DFT results

| compound | symmetry | system | functional | remark | result |
|---|---|---|---|---|---|
| PNO | I212121 | +1.6% uniaxial strain along [100], other dimensions held | RS-DDH | - | calculated smallest direct gap 8.672 eV |
| trigonal TiSi2O6 | P-31m, trigonal | - | LAK | - | calculated smallest direct gap 2.913 eV |
| SiAs4Se8 | F-43m | Si on As's site, in the growth that favours it most | r²SCAN+rVV10 with HSE06 band edges | - | formation energy with Fermi level in mid gap 1.20 eV |
| hexagonal AuSn (10-11)/cubic PbTe (100) stack | - | - | r²SCAN+rVV10 | this method failed a lab check: work of separation | work of separation 0.886 J/m² |
| non-crystalline Si–Al–La–B–O (19.5 at.% Si, 8.3 at.% Al, 6.5 at.% La, 1.8 at.% B and 63.9 at.% O) | - | - | r²SCAN+rVV10 | a learned potential made the glass | density 3.24 g/cm³ |
| monoclinic Bi4SiGeO10 | Cm, monoclinic | - | HSE06 | - | calculated band gap 3.93 eV |
| orthorhombic YCo2RhSi2 | Imma, orthorhombic | - | r²SCAN | - | energy of formation -0.80 eV/atom |
| orthorhombic Ni5Al3 | Cmmm, orthorhombic | (100) plane strained biaxially by +2% | HSE06 | without LO-TO splitting | top optical phonon 397 cm-1 |
| antimonene monolayer in contact with TiC (100) | - | - | r²SCAN+rVV10 | - | unrelaxed work of separation 0.574 J/m²; spacing 2.807 Å; work function of the contact 4.631 eV; change of vacuum level on adding the sheet -0.329 eV |
| cubic Ca2HgSi | Fm-3m, cubic | - | r²SCAN | - | calculated band gap 0.00 eV |
| rhombohedral sodium chloride (NaCl) | R3m, rhombohedral | ε_biax = +3% in the (11-20) plane, all other strains zero | r²SCAN | - | mean electron mass 0.50 m_e |
| rhombohedral BaBi2SnS6 | R3, rhombohedral | - | r²SCAN+rVV10 shifted to the HSE06 gap | - | calculated onset above band gap 0.50 eV; onset of direct absorption at 10 per μm 2.11 eV; direct absorption at 589 nm 10 per μm; efficiency of an ideal solar cell 0.5 μm thick by direct absorption 16.3 % |
| monoclinic C9H16BF4FeN5O3 | Cc, monoclinic | - | r²SCAN+rVV10 | - | volume 9.5 Å³/atom |
| FeGaSi | F-43m | - | PBEsol | - | lowest optical phonon at the zone centre (negative if imaginary) 234.1 cm⁻¹ |
| Li2YSbTeSe3 | Pm | - | PET-OMAD-S (machine-learned potential) | - | bulk modulus 39 GPa |
| C13H12CrO5 | P-1 | - | r²SCAN+rVV10 shifted to the HSE06 gap | - | onset of direct absorption at 1 per μm 4.20 eV; calculated onset above band gap 0.01 eV; onset of direct absorption at 10 per μm 4.25 eV; direct absorption at 589 nm 0.00 per μm; efficiency of an ideal solar cell 0.5 μm thick by direct absorption 0.0 % |